Crystal, Space group, Functional, Remark, Total spin moment [μB/formula unit]
orthorhombic CdAl3Sb5, P2221, r2SCAN+rVV10, -, 0.00
monoclinic InAlO3, C2/m, r2SCAN+rVV10, -, 0.00
PdAgGa2, P4/nmm, r²SCAN, -, 0.00
orthorhombic NaNi2AlO6, Pmm2, r2SCAN+U+rVV10, -, 0.00
tetragonal LiBiO2, P4mm, r2SCAN+rVV10, -, 0.00
orthorhombic NaGa5Ti2O12, Pbam, r²SCAN, -, 0.00
tetragonal Ca2VO4, I-42d, r2SCAN+U, -, 0.00
tetragonal TaRh6Sb, P4/mmm, r²SCAN, -, 0.00
orthorhombic Cs2ThU3O12, Fmmm, r²SCAN, -, 0.00
wurtzite-stannite copper magnesium tin sulfide, -, r²SCAN, -, 0.00
BaPt2P3, P21/c, r²SCAN, -, 0.00
orthorhombic copper manganese tin selenide (Cu2MnSnSe4), Amm2, PBEsol, another spin order may be lower, 4.37
triclinic SnTaS3, P-1, r2SCAN+rVV10, -, 0.00
Rb2Tl(BF4)3, Imm2, PBE, -, 0.00
monoclinic NaLiGa2Si4O12, C2, r²SCAN, -, 0.00
triclinic AgGaCl5, P-1, r2SCAN+rVV10, -, 0.00
Zr2BeP2, P63/mmc, r²SCAN, -, 0.00
rhombohedral Na4CdP2, R-3m, r²SCAN, -, 0.00
YVSe4, P-6m2, LDA, another spin order may be lower, 0.92
monoclinic Rb4RaAs2, P21/m, r2SCAN+rVV10, -, 0.00
rhombohedral Au3In, R-3m, r²SCAN, -, 0.00
IrSi4O10, P4/ncc, DD-r2SCANH, another spin order may be lower, 3.0
orthorhombic Au2ScRuO6, Amm2, r²SCAN, -, 0.00
K2AgP, Cmcm, r2SCAN+rVV10, -, 0.00
Pd2Fe7, P-31m, PBEsol, another spin order may be lower, 19.23
trigonal K2Fe(PO4)2, P-3, r2SCAN+U, -, 0.00
monoclinic Sc2Re, C2/m, r²SCAN, the magnetic order is undecided, 0.15
Rb2UBr5, Pnma, r2SCAN+U, -, 3.00
BaSr3Ti4O12, P4/mmm, r²SCAN, -, 0.00
tetragonal Tl2CdSnTe4, I-42m, r2SCAN+rVV10, -, 0.00
CsGeI3, R3m, r2SCAN+rVV10, -, 0.00
tetragonal GdTaRu2, P4/mmm, r²SCAN, -, 6.94